La4ON2 in I4/mmm by r2SCAN => net moment 0.00 μB/formula unit
Ir2RhCo9 in P-62m by PBE (remark: another spin order may be lower) => net moment 16.33 μB/formula unit
La2Ni2I in P-1 by r2SCAN => net moment 0.00 μB/formula unit
Ba6GaGe2 in Immm by r2SCAN => net moment 2.15 μB/formula unit
layered α-LiAlO2 by r2SCAN+rVV10 => net moment 0.00 μB/formula unit
BaNb2O3(PO4)2 in Cm by r2SCAN => net moment 0.00 μB/formula unit
Ta3VO8 in P2/m by r2SCAN (remark: another spin order may be lower) => net moment 3.32 μB/formula unit
MgCd2ZnTe4 in I-4 by r2SCAN => net moment 0.00 μB/formula unit
Li2Sb in P-62c by r2SCAN => net moment 0.00 μB/formula unit
LaPrCr2O6 in Pmc21 by r2SCAN+rVV10 (remark: 4f moments left out) => net moment 0.00 μB/formula unit
Pt5Sb3 in Pbam by r2SCAN => net moment 0.00 μB/formula unit
SrCd4Sn2 in P42/mnm by r2SCAN => net moment 0.00 μB/formula unit
Y2MgNi2 in Cmmm by r2SCAN => net moment 0.00 μB/formula unit
AgCrSiO4 in Pnma by r2SCAN (remark: another spin order may be lower) => net moment 3.00 μB/formula unit
CsYNiF6 in F-43m by r2SCAN+U => net moment 0.00 μB/formula unit
U2BiH2 in I4/mmm by PBE => net moment 6.66 μB/formula unit